* Th₅PSe₄ in I4/mmm: r2SCAN+rVV10 cell volume (20 atoms) 515.4 Å³
* BaSrTi₂O₆ in P4/mmm: MACE-MPA-0 (machine-learned potential) cell volume 126.8 Å³, number of atoms in the cell 10, volume per atom 12.68 Å³